Computed values

HSE06 with spin–orbit coupling predicts that holes in Ag₂SiS₃ (Cmc2₁, #36) has a thermoelectric power at 900 K and a carrier density of 1e+18 cm⁻³ of 679 μV/K, a thermoelectric power at 900 K and a carrier density of 1e+19 cm⁻³ of 481 μV/K, a thermoelectric power at 900 K and a carrier density of 1e+20 cm⁻³ of 286 μV/K and a thermoelectric power at 900 K and a carrier density of 1e+21 cm⁻³ of 122 μV/K.
r²SCAN with spin–orbit coupling predicts that electrons in ErAgSn (P6₃mc, #186) (remark: The undoped crystal's own electrons and holes change the coefficient by 10 μV/K or more up to 10²¹ per cm³ at 300 K, up to 10²¹ at 600 K and up to 10²¹ at 900 K, and the second set's often at heavier doping and lower temperature too. Those values hang on the overlap, and on giving electrons and holes the same relaxation time. r2SCAN can close a real gap. In the DFT code and without spin-orbit coupling, HSE06 gives these bands no gap) has a thermoelectric power at 900 K and a carrier density of 1e+18 cm⁻³ of -31 μV/K, a thermoelectric power at 900 K and a carrier density of 1e+19 cm⁻³ of -31 μV/K, a thermoelectric power at 900 K and a carrier density of 1e+20 cm⁻³ of -33 μV/K and a thermoelectric power at 900 K and a carrier density of 1e+21 cm⁻³ of -36 μV/K.
HSE06 with spin–orbit coupling gives electrons in Ta₃Sb (Pm3̄n, #223) a thermoelectric power at 900 K and a carrier density of 1e+18 cm⁻³ of 10 μV/K, a thermoelectric power at 900 K and a carrier density of 1e+19 cm⁻³ of 10 μV/K, a thermoelectric power at 900 K and a carrier density of 1e+20 cm⁻³ of 5 μV/K and a thermoelectric power at 900 K and a carrier density of 1e+21 cm⁻³ of -36 μV/K.
HSE06 with spin–orbit coupling predicts that holes in BaLaCuTeSe2 (Cmcm) has a thermoelectric power at 900 K and a carrier density of 1e+18 cm⁻³ of 629 μV/K, a thermoelectric power at 900 K and a carrier density of 1e+19 cm⁻³ of 432 μV/K, a thermoelectric power at 900 K and a carrier density of 1e+20 cm⁻³ of 244 μV/K and a thermoelectric power at 900 K and a carrier density of 1e+21 cm⁻³ of 95 μV/K.
HSE06 with spin–orbit coupling predicts that holes in Sr₃Sc₄O₉ (R3, #146) (remark: The holes are so heavy that they may hop rather than move in bands, which the calculation assumes) has a thermoelectric power at 900 K and a carrier density of 1e+18 cm⁻³ of 882 μV/K, a thermoelectric power at 900 K and a carrier density of 1e+19 cm⁻³ of 684 μV/K, a thermoelectric power at 900 K and a carrier density of 1e+20 cm⁻³ of 486 μV/K and a thermoelectric power at 900 K and a carrier density of 1e+21 cm⁻³ of 289 μV/K.
HSE06 with spin–orbit coupling gives holes in LaBO3 (Pnma) a thermoelectric power at 900 K and a carrier density of 1e+18 cm⁻³ of 797 μV/K, a thermoelectric power at 900 K and a carrier density of 1e+19 cm⁻³ of 598 μV/K, a thermoelectric power at 900 K and a carrier density of 1e+20 cm⁻³ of 400 μV/K and a thermoelectric power at 900 K and a carrier density of 1e+21 cm⁻³ of 201 μV/K.
HSE06 with spin–orbit coupling gives electrons in Mg₄SnGe (R3̄m, #166) a thermoelectric power at 900 K and a carrier density of 1e+18 cm⁻³ of -88 μV/K, a thermoelectric power at 900 K and a carrier density of 1e+19 cm⁻³ of -129 μV/K, a thermoelectric power at 900 K and a carrier density of 1e+20 cm⁻³ of -232 μV/K and a thermoelectric power at 900 K and a carrier density of 1e+21 cm⁻³ of -112 μV/K.
HSE06 with spin–orbit coupling gives holes in anti-ReO3 Cu₃N a thermoelectric power at 900 K and a carrier density of 1e+18 cm⁻³ of -2 μV/K, a thermoelectric power at 900 K and a carrier density of 1e+19 cm⁻³ of 471 μV/K, a thermoelectric power at 900 K and a carrier density of 1e+20 cm⁻³ of 308 μV/K and a thermoelectric power at 900 K and a carrier density of 1e+21 cm⁻³ of 144 μV/K.
HSE06 with spin–orbit coupling predicts that electrons in AgMg₂InSe₄ (I4̄2m, #121) has a thermoelectric power at 900 K and a carrier density of 1e+18 cm⁻³ of -418 μV/K, a thermoelectric power at 900 K and a carrier density of 1e+19 cm⁻³ of -227 μV/K and a thermoelectric power at 900 K and a carrier density of 1e+20 cm⁻³ of -82 μV/K.
HSE06 with spin–orbit coupling gives holes in AgBiTe₂ (R3̄m, #166) a thermoelectric power at 900 K and a carrier density of 1e+18 cm⁻³ of 25 μV/K, a thermoelectric power at 900 K and a carrier density of 1e+19 cm⁻³ of 44 μV/K, a thermoelectric power at 900 K and a carrier density of 1e+20 cm⁻³ of 174 μV/K and a thermoelectric power at 900 K and a carrier density of 1e+21 cm⁻³ of 131 μV/K.
r²SCAN with spin–orbit coupling predicts that holes in inverse spinel Mg₂SnO₄ (Imma, #74) has a thermoelectric power at 900 K and a carrier density of 1e+18 cm⁻³ of 872 μV/K, a thermoelectric power at 900 K and a carrier density of 1e+19 cm⁻³ of 674 μV/K, a thermoelectric power at 900 K and a carrier density of 1e+20 cm⁻³ of 476 μV/K and a thermoelectric power at 900 K and a carrier density of 1e+21 cm⁻³ of 276 μV/K.
r²SCAN with spin–orbit coupling gives electrons in wadsleyite (Mg₂SiO₄) (Imma, #74) a thermoelectric power at 900 K and a carrier density of 1e+18 cm⁻³ of -521 μV/K, a thermoelectric power at 900 K and a carrier density of 1e+19 cm⁻³ of -325 μV/K and a thermoelectric power at 900 K and a carrier density of 1e+20 cm⁻³ of -145 μV/K.
r²SCAN with spin–orbit coupling gives holes in Ba₆ZrO₈ (Fm3̄m, #225) a thermoelectric power at 900 K and a carrier density of 1e+18 cm⁻³ of 829 μV/K, a thermoelectric power at 900 K and a carrier density of 1e+19 cm⁻³ of 631 μV/K, a thermoelectric power at 900 K and a carrier density of 1e+20 cm⁻³ of 433 μV/K and a thermoelectric power at 900 K and a carrier density of 1e+21 cm⁻³ of 239 μV/K.
HSE06 with spin–orbit coupling gives electrons in Cs₂Cd(SeO₃)₂ (R3̄m, #166) a thermoelectric power at 900 K and a carrier density of 1e+18 cm⁻³ of -612 μV/K, a thermoelectric power at 900 K and a carrier density of 1e+19 cm⁻³ of -414 μV/K, a thermoelectric power at 900 K and a carrier density of 1e+20 cm⁻³ of -223 μV/K and a thermoelectric power at 900 K and a carrier density of 1e+21 cm⁻³ of -72 μV/K.
r²SCAN with spin–orbit coupling gives electrons in La₂O₂(O₂) (C2/m, #12) a thermoelectric power at 900 K and a carrier density of 1e+18 cm⁻³ of -782 μV/K, a thermoelectric power at 900 K and a carrier density of 1e+19 cm⁻³ of -584 μV/K, a thermoelectric power at 900 K and a carrier density of 1e+20 cm⁻³ of -387 μV/K and a thermoelectric power at 900 K and a carrier density of 1e+21 cm⁻³ of -196 μV/K.
HSE06 with spin–orbit coupling predicts that holes in HgZnSe2 (Pmn21) has a thermoelectric power at 900 K and a carrier density of 1e+18 cm⁻³ of 519 μV/K, a thermoelectric power at 900 K and a carrier density of 1e+19 cm⁻³ of 403 μV/K, a thermoelectric power at 900 K and a carrier density of 1e+20 cm⁻³ of 221 μV/K and a thermoelectric power at 900 K and a carrier density of 1e+21 cm⁻³ of 93 μV/K.
r²SCAN with spin–orbit coupling predicts that holes in CuAuTeSe₃ (P2₁/m, #11) (remark: The undoped crystal's own electrons and holes change the coefficient by 10 μV/K or more up to 10¹⁹ per cm³ at 300 K, up to 10²⁰ at 600 K and up to 10²⁰ at 900 K, and the second set's often at heavier doping and lower temperature too. Those values, of which some even have their sign reversed, hang on the gap, and on giving electrons and holes the same relaxation time. r2SCAN usually makes a gap too narrow. HSE06 gives these bands a gap of 0.37 eV) has a thermoelectric power at 900 K and a carrier density of 1e+18 cm⁻³ of -22 μV/K, a thermoelectric power at 900 K and a carrier density of 1e+20 cm⁻³ of 99 μV/K and a thermoelectric power at 900 K and a carrier density of 1e+21 cm⁻³ of 106 μV/K.
DFT-HSE06 gives holes in double perovskite Ba₂HoNbO₆ a thermoelectric power at 900 K and a carrier density of 1e+18 cm⁻³ of 851 μV/K, a thermoelectric power at 900 K and a carrier density of 1e+19 cm⁻³ of 653 μV/K, a thermoelectric power at 900 K and a carrier density of 1e+20 cm⁻³ of 455 μV/K and a thermoelectric power at 900 K and a carrier density of 1e+21 cm⁻³ of 257 μV/K.
HSE06 with spin–orbit coupling gives holes in Ba₃SrGe₂O₈ (P3̄m1, #164) (remark: The holes are so heavy that they may hop rather than move in bands, which the calculation assumes) a thermoelectric power at 900 K and a carrier density of 1e+18 cm⁻³ of 897 μV/K, a thermoelectric power at 900 K and a carrier density of 1e+19 cm⁻³ of 699 μV/K, a thermoelectric power at 900 K and a carrier density of 1e+20 cm⁻³ of 501 μV/K and a thermoelectric power at 900 K and a carrier density of 1e+21 cm⁻³ of 306 μV/K.
r²SCAN with spin–orbit coupling predicts that electrons in SrPS₄ (P1̄, #2) has a thermoelectric power at 900 K and a carrier density of 1e+18 cm⁻³ of -759 μV/K, a thermoelectric power at 900 K and a carrier density of 1e+19 cm⁻³ of -560 μV/K, a thermoelectric power at 900 K and a carrier density of 1e+20 cm⁻³ of -362 μV/K and a thermoelectric power at 900 K and a carrier density of 1e+21 cm⁻³ of -157 μV/K.
r²SCAN with spin–orbit coupling gives electrons in NaCl-type ErAs (remark: The undoped crystal's own electrons and holes change the coefficient by 10 μV/K or more up to 10²⁰ per cm³ at 300 K, up to 10²¹ at 600 K and up to 10²¹ at 900 K, and the second set's often at heavier doping and lower temperature too. Those values hang on the overlap, and on giving electrons and holes the same relaxation time. r2SCAN can close a real gap. In the DFT code and without spin-orbit coupling, HSE06 gives these bands no gap) a thermoelectric power at 900 K and a carrier density of 1e+18 cm⁻³ of -19 μV/K, a thermoelectric power at 900 K and a carrier density of 1e+19 cm⁻³ of -19 μV/K, a thermoelectric power at 900 K and a carrier density of 1e+20 cm⁻³ of -22 μV/K and a thermoelectric power at 900 K and a carrier density of 1e+21 cm⁻³ of -35 μV/K.
r²SCAN with spin–orbit coupling predicts that holes in HfCu₂P₂ (P3̄m1, #164) (remark: The undoped crystal's own electrons and holes change the coefficient by 10 μV/K or more up to 10²¹ per cm³ at 300 K, up to 10²¹ at 600 K and up to 10²¹ at 900 K, and the second set's often at heavier doping and lower temperature too. Those values, of which some even have their sign reversed, hang on the overlap, and on giving electrons and holes the same relaxation time. r2SCAN can close a real gap) has a thermoelectric power at 900 K and a carrier density of 1e+18 cm⁻³ of -4 μV/K, a thermoelectric power at 900 K and a carrier density of 1e+19 cm⁻³ of -4 μV/K, a thermoelectric power at 900 K and a carrier density of 1e+20 cm⁻³ of -2 μV/K and a thermoelectric power at 900 K and a carrier density of 1e+21 cm⁻³ of 14 μV/K.
r²SCAN with spin–orbit coupling gives electrons in SrGaSn (P63/mmc) (remark: The undoped crystal's own electrons and holes change the coefficient by 10 μV/K or more up to 10²¹ per cm³ at 300 K, up to 10²¹ at 600 K and up to 10²¹ at 900 K, and the second set's often at heavier doping and lower temperature too. Those values hang on the overlap, and on giving electrons and holes the same relaxation time. r2SCAN can close a real gap. HSE06 gives these bands no gap) a thermoelectric power at 900 K and a carrier density of 1e+18 cm⁻³ of -35 μV/K, a thermoelectric power at 900 K and a carrier density of 1e+19 cm⁻³ of -35 μV/K, a thermoelectric power at 900 K and a carrier density of 1e+20 cm⁻³ of -37 μV/K and a thermoelectric power at 900 K and a carrier density of 1e+21 cm⁻³ of -44 μV/K.
r²SCAN with spin–orbit coupling gives holes in CuH₁₀C₁₀P₂O₂I (C2, #5) a thermoelectric power at 900 K and a carrier density of 1e+18 cm⁻³ of 681 μV/K, a thermoelectric power at 900 K and a carrier density of 1e+19 cm⁻³ of 483 μV/K, a thermoelectric power at 900 K and a carrier density of 1e+20 cm⁻³ of 283 μV/K and a thermoelectric power at 900 K and a carrier density of 1e+21 cm⁻³ of 74 μV/K.
HSE06 with spin–orbit coupling predicts that electrons in AgCSO₃F₃ (R3̄, #148) has a thermoelectric power at 900 K and a carrier density of 1e+18 cm⁻³ of -643 μV/K, a thermoelectric power at 900 K and a carrier density of 1e+19 cm⁻³ of -444 μV/K, a thermoelectric power at 900 K and a carrier density of 1e+20 cm⁻³ of -246 μV/K and a thermoelectric power at 900 K and a carrier density of 1e+21 cm⁻³ of -67 μV/K.
r²SCAN with spin–orbit coupling gives holes in Cd₄BeSe₅ (I4̄, #82) a thermoelectric power at 900 K and a carrier density of 1e+18 cm⁻³ of 686 μV/K, a thermoelectric power at 900 K and a carrier density of 1e+19 cm⁻³ of 488 μV/K, a thermoelectric power at 900 K and a carrier density of 1e+20 cm⁻³ of 295 μV/K and a thermoelectric power at 900 K and a carrier density of 1e+21 cm⁻³ of 129 μV/K.
r²SCAN with spin–orbit coupling predicts that holes in BiSb₃Te₆ (Cm, #8) (remark: The undoped crystal's own electrons and holes change the coefficient by 10 μV/K or more up to 10¹⁸ per cm³ at 300 K, up to 10¹⁹ at 600 K and up to 10²⁰ at 900 K, and the second set's often at heavier doping and lower temperature too. Those values hang on the gap, and on giving electrons and holes the same relaxation time. r2SCAN usually makes a gap too narrow. HSE06 gives these bands a gap of 0.12 eV) has a thermoelectric power at 900 K and a carrier density of 1e+18 cm⁻³ of 35 μV/K, a thermoelectric power at 900 K and a carrier density of 1e+19 cm⁻³ of 59 μV/K, a thermoelectric power at 900 K and a carrier density of 1e+20 cm⁻³ of 166 μV/K and a thermoelectric power at 900 K and a carrier density of 1e+21 cm⁻³ of 77 μV/K.
r²SCAN with spin–orbit coupling gives electrons in PbPdO₂ (Imma, #74) (remark: The undoped crystal's own electrons and holes change the coefficient by 10 μV/K or more up to 10²⁰ per cm³ at 300 K, up to 10²⁰ at 600 K and up to 10²⁰ at 900 K, and the second set's often at heavier doping and lower temperature too. Those values, of which some even have their sign reversed, hang on the overlap, and on giving electrons and holes the same relaxation time. r2SCAN can close a real gap. HSE06 gives these bands a gap of 0.94 eV) a thermoelectric power at 900 K and a carrier density of 1e+18 cm⁻³ of 9 μV/K, a thermoelectric power at 900 K and a carrier density of 1e+19 cm⁻³ of -1 μV/K, a thermoelectric power at 900 K and a carrier density of 1e+20 cm⁻³ of -92 μV/K and a thermoelectric power at 900 K and a carrier density of 1e+21 cm⁻³ of -140 μV/K.
HSE06 with spin–orbit coupling gives holes in SnO (Pmn2₁, #31) a thermoelectric power at 900 K and a carrier density of 1e+18 cm⁻³ of 682 μV/K, a thermoelectric power at 900 K and a carrier density of 1e+19 cm⁻³ of 484 μV/K, a thermoelectric power at 900 K and a carrier density of 1e+20 cm⁻³ of 288 μV/K and a thermoelectric power at 900 K and a carrier density of 1e+21 cm⁻³ of 123 μV/K.
HSE06 with spin–orbit coupling predicts that holes in BaAu₂ (P6/mmm, #191) has a thermoelectric power at 900 K and a carrier density of 1e+18 cm⁻³ of -16 μV/K, a thermoelectric power at 900 K and a carrier density of 1e+19 cm⁻³ of -16 μV/K, a thermoelectric power at 900 K and a carrier density of 1e+20 cm⁻³ of -16 μV/K and a thermoelectric power at 900 K and a carrier density of 1e+21 cm⁻³ of -15 μV/K.
r²SCAN with spin–orbit coupling predicts that holes in Ca₂GeB₂O₇ (P4̄2₁m, #113) (remark: The holes are so heavy that they may hop rather than move in bands, which the calculation assumes) has a thermoelectric power at 900 K and a carrier density of 1e+18 cm⁻³ of 918 μV/K, a thermoelectric power at 900 K and a carrier density of 1e+19 cm⁻³ of 720 μV/K, a thermoelectric power at 900 K and a carrier density of 1e+20 cm⁻³ of 521 μV/K and a thermoelectric power at 900 K and a carrier density of 1e+21 cm⁻³ of 324 μV/K.
HSE06 with spin–orbit coupling gives holes in La₃AgGeS₇ (P6₃, #173) a thermoelectric power at 900 K and a carrier density of 1e+18 cm⁻³ of 724 μV/K, a thermoelectric power at 900 K and a carrier density of 1e+19 cm⁻³ of 526 μV/K, a thermoelectric power at 900 K and a carrier density of 1e+20 cm⁻³ of 329 μV/K and a thermoelectric power at 900 K and a carrier density of 1e+21 cm⁻³ of 141 μV/K.